Simulation summary

ZnCaK$_2$As$_2$ in Ibam was studied in r²SCAN+rVV10, where its unit cell volume (Z = 4) equals 672.2 Å³.
Pu$_3$ICl$_7$ in P3m1 was studied in r²SCAN+rVV10, where its unit-cell volume equals 388.2 Å³, its number of formula units Z equals 1 and its volume per atom equals 35.29 Å³.